Simulation summary

Q: What does SevenNet-0 (machine-learned potential) give for Pb3Zr2O7 (space group I4/mmm)?
A: The unit cell volume (Z = 2) is 375.9 Å³ and the volume per atom is 15.66 Å³.

Q: What does DFT-PBEsol give for ordered Hf0.5Ti0.5Si (space group P2_1/m)?
A: The cell volume (8 atoms) is 125.3 Å³.

Q: What does MACE-MPA-0 (machine-learned potential) give for ReNiSb (space group F-43m)?
A: The volume of the conventional unit cell (12 atoms) is 202.8 Å³.

Task: estimate the DFT-PBEsol result for LaNi4P3 (space group P4/mmm).
Answer: cell volume 112.6 Å³ and number of formula units Z 1

Task: estimate the MACE-MPA-0+D3(BJ) (machine-learned potential) result for thortveitite-type indium disilicate.
Answer: unit cell volume 268.9 Å³, number of formula units Z 2 and volume per atom 12.22 Å³

Q: What does DFT-r2SCAN give for Ni2BeSi2 (space group P3m1)?
A: The volume of the conventional unit cell (Z = 1) is 56.70 Å³ and the volume per atom is 11.34 Å³.

Task: estimate the DFT-PBEsol result for ScNbC2 (space group R-3m).
Answer: unit cell volume (hexagonal axes, Z = 3) 137.8 Å³

Q: What does DFT-r2SCAN give for Rh2GeBi (space group Pmc2_1)?
A: The unit cell volume (8 atoms) is 145.4 Å³ and the volume per atom is 18.17 Å³.

Q: What does DFT-r2SCAN give for Na2CrTiN4 (space group I-4)?
A: The conventional cell volume is 218.2 Å³ and the number of formula units Z is 2.

Task: estimate the rev-vdW-DF2 result for Sb6Se2Te7 (space group C2/m).
Answer: unit cell volume 946.9 Å³ and number of atoms in the cell 30

Q: What does DFT-r2SCAN give for ScNi6Zn6 (space group Immm)?
A: The unit-cell volume (Z = 2) is 332.5 Å³.

Task: estimate the DFT-r2SCAN result for ZrNbAl6 (space group C2/m).
Answer: unit cell volume 265.3 Å³, number of atoms in the cell 16 and volume per atom 16.58 Å³

Task: estimate the DFT-r2SCAN result for Rb2PbZnF6 (space group Fm-3m).
Answer: cell volume 696.4 Å³, number of formula units Z 4 and volume per atom 17.41 Å³

Task: estimate the PET-MAD-S 1.6+D3(BJ) (machine-learned potential) result for copper aluminum diselenide (CuAlSe2) (space group C2).
Answer: conventional cell volume 169.5 Å³ and number of atoms in the cell 8

Task: estimate the DFT-r2SCAN result for YZr11N16 (space group Pm).
Answer: unit cell volume 354.2 Å³ and number of formula units Z 1

Q: What does MACE-MPA-0 (machine-learned potential) give for tetragonal silver(II) oxide (remark: doubtful: it relaxed to a cell whose proportions differ from the given one's by over 8%)?
A: The volume of the unit cell is 433.3 Å³ and the number of formula units Z is 16.

Task: estimate the MACE-MPA-0 (machine-learned potential) result for Co2CrGa Heusler alloy.
Answer: unit cell volume (16 atoms) 187.7 Å³

Q: What does DFT-HSE06 give for La2Zn6SiGe (space group Amm2)?
A: The volume of the conventional unit cell is 387.7 Å³ and the number of formula units Z is 2.

Task: estimate the r2SCAN+U result for CsMnF4 (space group P4/n).
Answer: conventional cell volume 402.7 Å³, number of atoms in the cell 24 and volume per atom 16.78 Å³

Q: What does DFT-PBEsol give for WMoB4 (space group R3m)?
A: The volume of the conventional unit cell (hexagonal axes) is 162.9 Å³ and the number of formula units Z is 3.

Task: estimate the DFT-r2SCAN result for YPd2Al (space group P63/mmc).
Answer: volume of the conventional unit cell 149.7 Å³ and number of atoms in the cell 8

Task: estimate the DFT-r2SCAN result for CaSn (space group Cmcm).
Answer: unit cell volume (Z = 8) 484.8 Å³

Task: estimate the DFT-r2SCAN result for rock-salt zirconium nitride.
Answer: unit-cell volume 96.17 Å³ and number of atoms in the cell 8

Task: estimate the WC result for HfAgCu (space group I4mm).
Answer: unit cell volume (Z = 2) 97.09 Å³ and volume per atom 16.18 Å³

Q: What does r2SCAN+rVV10 give for LiSrBr3 (space group Pnma)?
A: The unit cell volume is 531.0 Å³ and the number of atoms in the cell is 20.

Task: estimate the DFT (LDA) result for Ta2V3Nb (space group R-3m).
Answer: volume of the conventional unit cell (hexagonal axes, 18 atoms) 273.6 Å³ and volume per atom 15.20 Å³

Task: estimate the DFT-r2SCAN result for LiLu2I3 (space group I4/mmm).
Answer: unit cell volume (12 atoms) 375.8 Å³

Task: estimate the DFT (LDA) result for PtInSn (space group F-43m).
Answer: volume of the unit cell 253.9 Å³, number of formula units Z 4 and volume per atom 21.16 Å³

Task: estimate the DFT-r2SCAN result for silver indium sulfide (AgInS2) (space group R-3m).
Answer: unit cell volume (hexagonal axes) 239.3 Å³, number of atoms in the cell 12 and volume per atom 19.94 Å³

Task: estimate the DFT-r2SCAN result for Sc3Cu8Ga (space group R3m).
Answer: unit cell volume (hexagonal axes) 513.0 Å³ and number of formula units Z 3

Task: estimate the DFT-r2SCAN result for strontium hexagallate (SrGa12O19) (space group P6_3mc).
Answer: cell volume V (64 atoms) 664.3 Å³

Q: What does PET-OMAD-S (machine-learned potential) give for CdMg4S3Te2 (space group Imm2)?
A: The unit cell volume is 534.4 Å³ and the number of formula units Z is 2.